Crystal & Method & Conventional cell volume [Å³] & Number of formula units Z \\
\hline
L12 VPt$_{3}$ & vdW-DF-cx & 58.37 & 1 \\